Computed values

According to PET-MAD-S 1.6 (machine-learned potential), ordered ZnS0.6Se0.4 (R3m, No. 160) (-2% strain applied along the [1-100] axis) has a strain energy of 2.320 meV atom⁻¹ and a uniaxial stress (+ tensile, − compressive) of -1.766 GPa.